First-principles data

With r2SCAN+rVV10, we obtain for tetragonal PaInBi<sub>2</sub> (P4/mmm) a net magnetization of 0.00 μB per atom.

With r2SCAN meta-GGA, we obtain for tetragonal Ca<sub>5</sub>SeS<sub>4</sub> (I4/mmm) a net magnetization of 0.00 μB per atom.

Calculations on hexagonal LaScZn<sub>4</sub> (P6/mmm) with r2SCAN meta-GGA yield a net magnetization of 0.00 μB per atom.

With r2SCAN meta-GGA, we obtain for Co1 Cu2 S4 Si1 (Pmn2_1, #31) a net magnetization of 0.00 μB per atom.